Calculated properties

formula & symmetry & functional & avg. Im ε$_{inter}$ for λ from 800 to 2500 nm \\
\hline
LaY2SnN & P4/mmm & r²SCAN & 18 \\